Ru$_{3}$OsSi$_{4}$ [#229] | DFT-PBEsol | ΔE$_{f}$: -0.64 eV atom⁻¹
CuCoF$_{6}$ [#5] | r²SCAN+U | ΔE$_{f}$: -1.85 eV atom⁻¹
AuSn$_{2}$ [#186] | r²SCAN+rVV10 | ΔE$_{f}$: -0.04 eV atom⁻¹ [experimental value: AuSn2 (ε, Pbca): formation enthalpy = -42.43 kJ/mol, or -0.1466 eV/atom (273 K)]
BeAl$_{2}$Se$_{4}$ [#82] | HSEsol | ΔE$_{f}$: -0.99 eV atom⁻¹